Calculated properties

Ba2BiAlO6 [Fm-3m], electrons | HSE06 + spin-orbit coupling | Seebeck coefficient at 900 K (doping 1e+18 per cm³) -425 μV/K | Seebeck coefficient at 900 K (doping 1e+19 per cm³) -234 μV/K | Seebeck coefficient at 900 K (doping 1e+20 per cm³) -86 μV/K